Calculated properties

NaI(100) on top of BaS(100) | r²SCAN+rVV10 with HSE06 band edges | valence offset (film less substrate) 0.111 eV | conduction offset (film less substrate) 1.51 eV
Ag4SiO4(101) on top of Sb2Te3(0001) | r²SCAN+rVV10 with HSE06 band edges | valence offset (film less substrate) -0.744 eV | conduction offset (film less substrate) 0.842 eV
hexagonal GaN(10-10) on top of 6H SiC(10-10), coincidence cell 3 | r²SCAN+rVV10 with HSE06 band edges | valence offset (film less substrate) -0.818 eV | conduction offset (film less substrate) -0.533 eV
In2O3(100) on top of GeAsSe(001) | r²SCAN+rVV10 with HSE06 band edges | valence offset (film less substrate) -1.71 eV | conduction offset (film less substrate) -1.38 eV